Calculated properties

When Zn₂La₃Ge₂ [No. 71] is calculated with r²SCAN, the energy above hull (E_hull) is 8 meV per atom, the cohesive energy is 3.98 eV atom⁻¹, the density of states at the Fermi level is 0.43 per eV per atom, the unrenormalized Sommerfeld coefficient γ0 is 7.07 mJ/(mol K²) and the mass density is 6.44 g/cc.

We ran r²SCAN+DMFT at 600 K with a fixed double counting on Co₇V [No. 187] and found that its magnetic-ion character at the poorer band edge in DMFT, set to 0 if gapless or if a wide band determines the gap is 0.00 % and its electronic heat capacity coefficient by DMFT is 56 mJ/(mol K²).

When Ru₂ScGeSi [No. 107] is calculated with PBEsol+DMFT, the Sommerfeld coefficient is 6.500 mJ/(mol K²).

We ran r²SCAN on Ru₂SrGe₂ [No. 139] and found that its energy above hull (E_hull) is 0.0 meV per atom, its cohesive energy is 4.98 eV atom⁻¹, its density of states at the Fermi level is 0.36 per eV per atom, its unrenormalized Sommerfeld coefficient γ0 is 4.25 mJ/(mol K²) and its mass density is 7.50 g/cc.

We ran r²SCAN on Cr2FePt9 [P4/mmm] and found that its energy above hull (E_hull) is 0.0 meV per atom, its cohesive energy is 5.55 eV atom⁻¹, its density of states at the Fermi level is 1.03 per eV per atom, its unrenormalized Sommerfeld coefficient γ0 is 29.0 mJ/(mol K²), its mass density is 17.95 g/cc and its heat of formation with spin-orbit effects included is -0.308 eV atom⁻¹.

We ran r²SCAN on CuPtBaSb₂ [No. 129] and found that its energy above hull (E_hull) is 4 meV per atom, its cohesive energy is 4.09 eV atom⁻¹, its density of states at the Fermi level is 0.33 per eV per atom, its unrenormalized Sommerfeld coefficient γ0 is 3.90 mJ/(mol K²), its mass density is 8.81 g/cc and its heat of formation with spin-orbit effects included is -0.740 eV atom⁻¹.

When ordered Mg₀.₈Cd₀.₂Te [No. 156] is calculated with r²SCAN+rVV10, the 50 K vibrational entropy is 15.8 J/(mol K), the 100 K vibrational entropy is 34.4 J/(mol K), the 200 K vibrational entropy is 62.0 J/(mol K), the 298 K vibrational entropy is 80.4 J/(mol K), the 600 K vibrational entropy is 114.2 J/(mol K) and the 1000 K vibrational entropy is 139.4 J/(mol K).

When the CrTa₂ (001) surface [No. 139] (film thickness 19.3 Å) is calculated with PBEsol+DMFT, the Sommerfeld coefficient is 8.022 mJ/(mol K²).

When Fe₂B₃ [No. 63] (double counting: fixed, bands: pbesol, kelvin: 600) is calculated with PBEsol+DMFT at 600 K with a fixed double counting, the magnetic-ion character at the poorer band edge in DMFT, set to 0 if gapless or if a wide band determines the gap is 0.00 % and the electronic heat capacity coefficient by DMFT is 28.5 mJ/(mol K²).

When NbPd₃Ba₄O₁₂ [No. 166] is calculated with r²SCAN, the energy above hull (E_hull) is 25 meV per atom, the cohesive energy is 5.13 eV atom⁻¹, the density of states at the Fermi level is 0.18 per eV per atom, the unrenormalized Sommerfeld coefficient γ0 is 8.4 mJ/(mol K²) and the mass density is 6.78 g/cc.

When AgIn₂ with Au substituted for 2 of the 8 Ag atoms and Ga for 8 of the 16 In atoms is calculated with r²SCAN (remark: it fails the test of stability), the volume change relative to the constituent elements is -3.10 %, the formation enthalpy is -0.0208 eV/atom and the formation energy relative to competing phases is 0.079 eV/atom.

When AlRh₂Sc₃ [No. 123] is calculated with PBEsol+DMFT, the Sommerfeld coefficient is 7.470 mJ/(mol K²).